Computed values

tetragonal Hf1 O8 Pb1 Zr2 (I-42m), under 10 GPa pressure
functional: r²SCAN
lowest optical phonon at the zone centre (negative if imaginary): 65.72 cm⁻¹
mean electronic relative permittivity: 5.369
long-wavelength refractive index (mean over directions): 2.317
birefringence (extraordinary less ordinary index): -0.128

tetragonal Au3 Ca2 Ga4 Ni1 (P-4m2), (100)-plane biaxial strain: +3.6%
functional: HSE06
volume: 19.9 Å³/atom

orthorhombic Ca1 O6 Pt3 (Cmmm), p-type transport
functional: HSE06 + spin-orbit coupling
highest power factor over relaxation time (300 K): 39 ×10¹⁰ W/(m K² s)
highest power factor over relaxation time (600 K): 54 ×10¹⁰ W/(m K² s)
highest power factor over relaxation time (900 K): 64 ×10¹⁰ W/(m K² s)

orthorhombic Cu2 Mg1 S2 Se2 Si1 (Pmn21)
functional: r²SCAN
shear modulus: 28 GPa
Young's modulus: 74 GPa